Crystal & Symmetry & Theory & Result \\
\hline
monoclinic potassium actinium uranium sulfide K$_2$AcUS$_4$ & P2/m & r²SCAN+rVV10 & unsigned on-site spin magnetic moment (U, w/ SOC) 2.46 μB; net spin magnetisation including spin-orbit coupling 2.89 μB per formula unit \\
rhombohedral Pt$_2$Au$_3$ intermetallic & R-3m & r²SCAN & Fermi-level density of states 0.67 per eV per atom \\
Na2SrP2S6·8H2O & C2/c & r²SCAN+rVV10 & in-plane electron effective mass 1.1 m_0; m*$_{DOS}$ (electrons) 1.1 m_0; electron effective density of states (Nc) at 300 K 3e+19 per cm³; energy separation to the next conduction band 0.25 eV; effective mass of holes 10 m_0; intralayer hole effective mass 8.6 m_0 \\
monoclinic Cd$_3$Te$_2$O$_6$Cl$_2$ & C2/m & HSE & computed min. direct gap 4.06 eV; computed band gap with SOC 3.97 eV; computed minimum direct band gap with spin-orbit coupling 4.05 eV \\